{"formula": "GdSrF5", "sg": "P4/mmm, #123", "xc": "r2SCAN", "average volume per atom [Å3/atom]": 13.4}
{"formula": "BeCu2Cl4", "sg": "I-42m", "xc": "PBEsol", "bulk modulus B0 [GPa]": 33}
{"formula": "Cd8Te7Se(210) surface", "sg": "F-43m, #216", "case": "outermost layer half a plane of Te, subsurface Cd", "xc": "r²SCAN+rVV10", "average surface energy of the two slab faces [J m⁻²]": 0.56, "occupied surface-state energy relative to the VBM [eV]": 0.74, "average of the principal surface stresses (mean of both faces, tension positive) [N/m]": 0.2}
{"formula": "HfSiO4", "sg": "I41/amd", "case": "Al on Si's site next to P on Si's site", "xc": "r2SCAN", "remark": "Al_Si–P_Si(-2) has rearranged away from the named sites", "transition level ε(2-/0) measured from the VBM [eV]": 5.10}